DFT results

## Cs2KRuCl6 (Fm-3m)
r2SCAN+rVV10 results
absolute value of the nuclear quadrupole coupling constant of potassium: 0.047 MHz
highest ν_NQR(K): 0.024 MHz
electric field gradient V_zz at Ru: 18.5 ×10²¹ V/m²
Ru quadrupolar asymmetry parameter η_Q: 0.05
absolute value of the nuclear quadrupole coupling constant of ruthenium: 206 MHz
highest ν_NQR(Ru): 61.7 MHz

## barium holmium palladium oxide (BaHo2PdO5) (P4/mbm, no. 127)
HSE results
remark: 4f levels left out
calculated band-gap energy: 3.86 eV

## Lu2IrNi3 (R-3m)
r²SCAN results
near-Fermi-level density of states (DOS, window half-width ≈ 0.2 eV): 0.885 states/eV per atom

## silver uranium fluoride (Ag2UF6) (P-62m, no. 189)
SevenNet-0 (machine-learned potential) results
remark: without LO-TO splitting
highest-frequency Γ mode without LO–TO splitting: 382 cm-1